Calculations on Pd6CuAu2Zn3 [Cmmm] with r2SCAN yield a mean atomic volume of 14.6 Å3/atom. Calculations on copper(I) gallium oxide (CuGaO2) [No. 6] with r2SCAN (remark: doubtful: it includes the strain energy of another functional's geometry) yield a formation energy of -1.26 eV per atom. Calculations on triclinic HZO(001) [baddeleyite (001)] with a tantalum(100) overlayer with r2SCAN+rVV10 with HSE06 band edges (remark: this method failed a lab check: a barrier's change between two metals on one substrate) yield an electron Schottky barrier of 1.17 eV and a hole Schottky barrier of 4.20 eV. With r2SCAN, we obtain for Ag3 Au4 Pd2 [No. 12] an ε″ (interband, 3 eV) of 8.5 and an ε″ (interband, 5 eV) of 4.7. Calculations on Al1 Rh3 Y2 [No. 166] with r2SCAN yield a plasma frequency ω_p of 4.00 eV, a √⟨v_F²⟩ of 5.11 ×10⁵ m/s, a bulk resistivity × electron mean free path of 16.6 ×10⁻¹⁶ Ω m², a minimum unscreened plasma frequency of 3.33 eV, a largest principal value of ω_p of 5.08 eV and a resistivity–mean free path product along the best axis of 11.3 ×10⁻¹⁶ Ω m². Calculations on the (100) surface of Zr2Si [I4/mcm] (ending in half a plane of Si over Zr) with r2SCAN yield a workfunction of 4.02 eV. Calculations on Ba2 O8 Ti3 [No. 12] with r2SCAN (remark: has imaginary modes) yield a most imaginary phonon frequency of -93 cm^-1, a frequency of the highest phonon mode of 730 cm^-1 and a frequency of the uppermost LO branch as q → 0 of 730 cm^-1. With HSE06, we obtain for Cu3 In3 O8 [No. 14] a maximum absolute site-projected moment within Cu spheres of 0.70 Bohr magnetons. With r2SCAN, we obtain for Fe5 P3 Tm1 [No. 62] a 5d-projected local density of states at the Fermi level per eV per thulium atom of 0.27, a 3d-projected local density of states at the Fermi level per eV per iron atom of 0.63 and a 3p-projected local density of states at the Fermi level per eV per phosphorus atom of 0.14. Calculations on a neutral niobium-on-ruthenium antisite (Nb_Ru) in Mo1 Nb3 Ru2 [No. 123] (24-atom cell, from the pure elements) with PBEsol yield an E_form of -0.26 eV. With r2SCAN, we obtain for La4AgIn3 [P4/mmm] an electric field gradient V_zz at Ag of 2.55 ×10²¹ V/m² and an asymmetry parameter of the electric field gradient at Ag of 0.00. With HSE06, we obtain for barium hexafluoridorhodate(IV) (BaRhF6) [No. 148] a maximum absolute site-projected moment within Rh spheres of 0.62 Bohr magnetons.